First-principles data

With DFT-PBE, we obtain for intermetallic Zr3TaNi2 (Fmm2) a unit cell volume (24 atoms) of 423.1 Å³.
With HSE06+D3, we obtain for Cu2SSe2Sn (Cmc2_1) a unit cell volume (Z = 4) of 513.6 Å³ and a volume per atom of 21.40 Å³.
With DFT (r2SCAN), we obtain for intermetallic HfIrCu4 (F-43m) a unit cell volume of 313.4 Å³ and a number of atoms in the cell of 24.
Calculations on SC16 GaAs (Pa-3) with DFT-PBEsol yield a unit cell volume (Z = 8) of 332.4 Å³.
Calculations on Ba2ScO4 (I4/mmm) with SevenNet-0 (machine-learned potential) yield a unit cell volume of 238.9 Å³, a number of atoms in the cell of 14 and a volume per atom of 17.07 Å³.
Calculations on In4SSe3 (Pm-3m) with DFT (LDA) yield a unit cell volume of 186.9 Å³, a number of formula units Z of 1 and a volume per atom of 23.36 Å³.
With DFT-PBEsol, we obtain for Ti2Ga3B (titanium gallium boride) (Imm2) a unit cell volume (12 atoms) of 165.8 Å³ and a volume per atom of 13.81 Å³.
Calculations on Ir2ZnSi (P4/mmm) with hybrid DFT (HSE06) yield a unit cell volume of 53.23 Å³, a number of atoms in the cell of 4 and a volume per atom of 13.31 Å³.